{"formula": "indium vanadium oxide (InVO4)", "sg": "Pnc2, #30", "xc": "HSE06", "calculated bandgap energy [eV]": 3.69}
{"formula": "La6IrO12", "sg": "R-3", "xc": "MGGAC", "calculated bandgap energy [eV]": 1.35}